First-principles data

monoclinic Cu2ZnTeO6 (C2/c, #15); r2SCAN meta-GGA; C11: 177 GPa; C12: 103 GPa; C13: 90.4 GPa; C22: 160 GPa; C23: 135 GPa; C33: 259 GPa
orthorhombic Cs2PbFeBr6 (Immm, #71); r2SCAN+U+rVV10; calculated bandgap: 2.7 eV
trigonal Ba3Ge6O12N2 (P-3, #147), holes; HSE06 + SOC; Seebeck coefficient at 300 K and a carrier concentration of 1e+18 cm⁻³: 701 μV K⁻¹; Seebeck coefficient at 300 K and a carrier concentration of 1e+19 cm⁻³: 503 μV K⁻¹; Seebeck coefficient at 300 K and a carrier concentration of 1e+20 cm⁻³: 310 μV K⁻¹; Seebeck coefficient at 300 K and a carrier concentration of 1e+21 cm⁻³: 134 μV K⁻¹
trigonal Nb3TeCl7 (P-3m1, #164); r2SCAN + SOC (remark: The undoped crystal's own electrons and holes change the coefficient by 10 μV/K or more up to 10¹⁸ per cm³ at 600 K and up to 10²⁰ at 900 K, and the second set's often at heavier doping and lower temperature too. Those values, of which some even have their sign reversed, hang on the gap, and on giving electrons and holes the same relaxation time. r2SCAN usually makes a gap too narrow. HSE06 gives these bands a gap of 1.57 eV; The holes are so heavy that they may hop rather than move in bands, which the calculation assumes); undoped electrical conductivity over relaxation time along the a axis at 600 K: 0.0021 ×10¹⁸ per Ω m s; undoped electrical conductivity over relaxation time along the a axis at 900 K: 0.043 ×10¹⁸ per Ω m s; c-axis electrical conductivity per relaxation time σ/τ of the undoped material at 600 K: 0.00089 ×10¹⁸ per Ω m s; c-axis electrical conductivity per relaxation time σ/τ of the undoped material at 900 K: 0.017 ×10¹⁸ per Ω m s
tetragonal LaNiPdSnSb (P4/nmm, #129), 121Sb Mössbauer parameters; r2SCAN meta-GGA; antimony isomer shift referenced to InSb: 1.83 mm/s; nuclear quadrupole coupling constant of antimony: -1.08 mm/s; EFG Vzz (Sb): 2.46 ×10²¹ V/m²; EFG asymmetry parameter η at the Sb site: 0.00
orthorhombic Zr5Pt (Cmmm, #65); PET-OMat-S (machine-learned potential); shear modulus (VRH average): 19.64 GPa; Hill-averaged Young's modulus: 55.18 GPa; highest Γ-point phonon frequency of the simulation cell: 205.6 1/cm; ν_VRH: 0.405; longitudinal sound speed in the polycrystalline material: 3.816 km s⁻¹; polycrystalline transverse sound velocity: 1.526 km s⁻¹
monoclinic U2AmO6 (P2, #3); HSE06 hybrid DFT; largest absolute integrated magnetization in any Am atomic sphere: 5.50 Bohr magnetons; largest absolute integrated magnetization in any U atomic sphere: 1.63 Bohr magnetons
tetragonal Yb2Pd2In (P4/mbm, #127), point defect Cd_In, sublattice concentration 1/6; DFT-LDA (remark: doubtful: the average over energy may be far from the value at the Fermi level itself, and can even change the other way); DOS near EF (about ±0.4 eV): 4.895 states/eV per atom
trigonal Mg3HgZn4Se8 (P3m1, #156); GGA-PBEsol (remark: doubtful); average lattice thermal conductivity at 300 K: 2.976 W/m·K; κL along the c axis at 300 K: 1.076 W/m·K; direction-averaged lattice contribution to the thermal conductivity at 300 K with every element isotopically pure: 3.094 W/m·K
tetragonal MoNi3Cu4 (P-4m2, #115); PET-OMat-S (machine-learned potential); formation enthalpy: 0.1 eV per atom
monoclinic Sr2Co(OH)6 (P21/c, #14); r2SCAN+U; energy above the ground-state hull: 0.0 meV atom⁻¹; ρ: 3.90 g/cm^3
monoclinic Rb2SnH4 (P21/m, #11); r2SCAN meta-GGA; average Rb Bader charge: 0.81 e; average Sn Bader charge: 0.58 e; average H Bader charge: -0.55 e
beta-Cs2I4O11; r2SCAN meta-GGA; energy offset between the first and second valence bands: 0.02 eV
α-B6O(10-11) grown on orthorhombic RuGa2(111); r2SCAN+rVV10; W_sep: 2.80 J/m2; shortest film–substrate distance: 2.02 Å; interface dipole potential: 0.846 eV
monoclinic Cu2CdSiTe2S2 (C2, #5); r2SCAN meta-GGA; bulk modulus K: 65 GPa
monoclinic K2SrHfTe4 (P2/m, #10); r2SCAN+rVV10; EFG Vzz (Sr): -2.01 ×10²¹ V/m²; EFG asymmetry parameter η at the Sr site: 0.88; magnitude of the Sr quadrupole coupling constant: 14.8 MHz; frequency of the uppermost Sr NQR line: 2.30 MHz; EFG Vzz (Hf): -13.9 ×10²¹ V/m²; EFG asymmetry parameter η at the Hf site: 0.15
tetragonal MoO2(100) grown on orthorhombic SrSi6N8(010); r2SCAN+rVV10 (remark: this method failed a lab check: work of separation); W_sep: 3.06 J/m2
monoclinic YGaI4 (C2/m, #12); HSE06 hybrid DFT; calculated bandgap: 1.8 eV
cubic PdCu3Ga8 (Pm-3m, #221); r2SCAN meta-GGA (remark: metallic, and in good metals electrons carry most of the heat); Pugh's ductility index (B/G): 3.02; longitudinal sound velocity vL: 4.36 km s⁻¹; shear wave velocity: 2.09 km s⁻¹; average sound velocity: 2.35 km s⁻¹; Debye temperature θD: 276 K; minimum lattice thermal conductivity κ_min: 0.74 W/m·K
monoclinic CsY(NH2)4 (C2/c, #15); r2SCAN + SOC; spin-orbit-induced spin splitting in the valence band: 0.00 meV; VB spin-splitting coefficient α: 0.00 eV Å; spin-splitting energy ΔE (CB): 0.00 meV; spin-splitting coefficient α for conduction electrons: 0.00 eV Å
monoclinic La4RhIrTe2 (P2/m, #10); r2SCAN+rVV10; C44: 32.0 GPa; C55: 31.4 GPa; C66: 30.1 GPa; C15: -10.6 GPa; C25: 9.7 GPa; C35: -0.1 GPa
triclinic zinc disulfate (P-1, #2); r2SCAN meta-GGA; RMS atomic displacement (O, a axis, 298 K): 0.122 Å; rms displacement of O along the b axis at 298 K: 0.123 Å; rms vibrational amplitude of oxygen in the c direction at 298 K: 0.120 Å
orthorhombic Nb6SeS3 (Amm2, #38); MS-B86bl (remark: doubtful: it includes the strain energy of another functional's geometry); Nb3Se2–Nb3S2 mixing energy (I4/mmm endmembers as reference): -4.562 meV atom⁻¹
LaMgPt4 (F-43m); PBEsol + SOC; plasma frequency: 3.7 eV; RMS Fermi speed: 0.42 ×10⁶ m/s; density of states at the Fermi level for both spins: 0.56 per eV per atom; λep: 0.53; transport electron-phonon coupling constant: 0.55; median phonon energy weighted by α_tr²F(ω)/ω: 7.6 meV
rhombohedral CsK2PuI6 (R3, #146); r2SCAN+rVV10; energy above the ground-state hull: 60 meV atom⁻¹; cohesive energy (E_coh): 3.08 eV per atom; ρ: 4.07 g/cm^3; formation energy E_f calculated with spin–orbit coupling (SOC): -1.546 eV per atom
monoclinic In2Sn2Se5 (C2/m, #12); r2SCAN+rVV10; average volume per atom: 29 A^3/atom
hexagonal HgMoF6 (P63/mmc, #194); HSE06 hybrid DFT; calculated bandgap: 0.7 eV
Hf5SSe9 (P3m1); DFT-LDA; me*: 0.44 m_0
rhombohedral K4MgBr6 (R-3c, #167), temperature: 300 K; r2SCAN+rVV10; median mean free path Λ of thermal energy carriers: 8.9 nm; median velocity of the phonons responsible for heat conduction: 1.7 km s⁻¹; median relaxation time τ of the heat carriers: 4.3 ps
monoclinic Ba4AsI5 (C2/m, #12); HSE06 hybrid DFT; calculated bandgap: 2.3 eV
triclinic InSe3 (P1, #1), temperature: 300 K; r2SCAN+rVV10; median mean free path Λ of thermal energy carriers: 14 nm; median velocity of the phonons responsible for heat conduction: 1.5 km s⁻¹; median relaxation time τ of the heat carriers: 8.6 ps
monoclinic Hf2ZnGe (P21/m, #11); r2SCAN meta-GGA; closest Zn–Ge contact distance: 2.48 Å; closest Hf–Zn contact distance: 2.73 Å; closest Hf–Ge contact distance: 2.76 Å